{"formula": "omeiite (OsAs₂)", "sg": "No. 58", "case": "hole-type charge carriers", "xc": "r²SCAN + spin-orbit coupling", "remark": "The undoped crystal's own electrons and holes change the coefficient by 10 μV/K or more up to 10¹⁸ per cm³ at 600 K and up to 10¹⁹ at 900 K, and the second set's often at heavier doping and lower temperature too. Those values, of which some even have their sign reversed, hang on the gap, and on giving electrons and holes the same relaxation time. r2SCAN usually makes a gap too narrow. HSE06 gives these bands a gap of 1.20 eV", "(S²σ/τ)_max at T = 300 K [×10¹⁰ W/(m K² s)]": 17, "(S²σ/τ)_max at T = 600 K [×10¹⁰ W/(m K² s)]": 40, "(S²σ/τ)_max at T = 900 K [×10¹⁰ W/(m K² s)]": 61}
{"formula": "BaMg₂Ti₂O₇", "sg": "No. 44", "case": "free carriers (electrons)", "xc": "r²SCAN + spin-orbit coupling", "(S²σ/τ)_max at T = 300 K [×10¹⁰ W/(m K² s)]": 15, "(S²σ/τ)_max at T = 600 K [×10¹⁰ W/(m K² s)]": 27, "(S²σ/τ)_max at T = 900 K [×10¹⁰ W/(m K² s)]": 36}
{"formula": "ordered Ba₀.₅Sr₀.₅TiO₃", "sg": "No. 123", "case": "hole-type charge carriers", "xc": "r²SCAN + spin-orbit coupling", "(S²σ/τ)_max at T = 300 K [×10¹⁰ W/(m K² s)]": 33, "(S²σ/τ)_max at T = 600 K [×10¹⁰ W/(m K² s)]": 66, "(S²σ/τ)_max at T = 900 K [×10¹⁰ W/(m K² s)]": 89}
{"formula": "CaAu₂(SO₄)₄", "sg": "No. 12", "case": "free carriers (electrons)", "xc": "HSE06 + spin-orbit coupling", "remark": "The electrons are so heavy that they may hop rather than move in bands, which the calculation assumes", "(S²σ/τ)_max at T = 300 K [×10¹⁰ W/(m K² s)]": 2.6, "(S²σ/τ)_max at T = 600 K [×10¹⁰ W/(m K² s)]": 2.8, "(S²σ/τ)_max at T = 900 K [×10¹⁰ W/(m K² s)]": 3.4}
{"formula": "ZnScRhO₄", "sg": "No. 74", "case": "hole-type charge carriers", "xc": "r²SCAN + spin-orbit coupling", "remark": "The undoped crystal's own electrons and holes change the coefficient by 10 μV/K or more up to 10¹⁸ per cm³ at 900 K, and the second set's often at heavier doping and lower temperature too. Those values hang on the gap, and on giving electrons and holes the same relaxation time. r2SCAN usually makes a gap too narrow. HSE06 gives these bands a gap of 2.66 eV", "(S²σ/τ)_max at T = 300 K [×10¹⁰ W/(m K² s)]": 8.8, "(S²σ/τ)_max at T = 600 K [×10¹⁰ W/(m K² s)]": 24, "(S²σ/τ)_max at T = 900 K [×10¹⁰ W/(m K² s)]": 34}
{"formula": "hexagonal BaTiO₃", "sg": "No. 194", "case": "hole-type charge carriers", "xc": "r²SCAN + spin-orbit coupling", "(S²σ/τ)_max at T = 300 K [×10¹⁰ W/(m K² s)]": 7.8, "(S²σ/τ)_max at T = 600 K [×10¹⁰ W/(m K² s)]": 21, "(S²σ/τ)_max at T = 900 K [×10¹⁰ W/(m K² s)]": 28}
{"formula": "NaCl-type SnSe", "case": "hole-type charge carriers", "xc": "HSE06 + spin-orbit coupling", "(PF/τ)_max (300 K, abs(S) ≥ 100 μV/K) [×10¹⁰ W/(m K² s)]": 17, "(PF/τ)_max (600 K, abs(S) ≥ 100 μV/K) [×10¹⁰ W/(m K² s)]": 46}
{"formula": "rhombohedral double perovskite Ba₂BiSbO₆", "case": "free carriers (electrons)", "xc": "r²SCAN + spin-orbit coupling", "(PF/τ)_max (300 K, abs(S) ≥ 100 μV/K) [×10¹⁰ W/(m K² s)]": 9.1}
{"formula": "BaCaZnSb2", "sg": "Cmc21", "case": "holes", "xc": "HSE06 + spin-orbit coupling", "(PF/τ)_max (300 K, abs(S) ≥ 100 μV/K) [×10¹⁰ W/(m K² s)]": 2.8}
{"formula": "CaTiS₃", "sg": "No. 62", "case": "hole-type charge carriers", "xc": "HSE06 + spin-orbit coupling", "(PF/τ)_max (300 K, abs(S) ≥ 100 μV/K) [×10¹⁰ W/(m K² s)]": 4.0, "(PF/τ)_max (600 K, abs(S) ≥ 100 μV/K) [×10¹⁰ W/(m K² s)]": 20}
{"formula": "NaBrO₃", "sg": "No. 198", "case": "free carriers (electrons)", "xc": "r²SCAN + spin-orbit coupling", "(S²σ/τ)_max at T = 300 K [×10¹⁰ W/(m K² s)]": 14, "(S²σ/τ)_max at T = 600 K [×10¹⁰ W/(m K² s)]": 16, "(S²σ/τ)_max at T = 900 K [×10¹⁰ W/(m K² s)]": 16}
{"formula": "zinc-blende GaSb", "case": "free carriers (electrons)", "xc": "HSE06 + spin-orbit coupling", "(S²σ/τ)_max at T = 300 K [×10¹⁰ W/(m K² s)]": 13, "(S²σ/τ)_max at T = 600 K [×10¹⁰ W/(m K² s)]": 48, "(S²σ/τ)_max at T = 900 K [×10¹⁰ W/(m K² s)]": 100}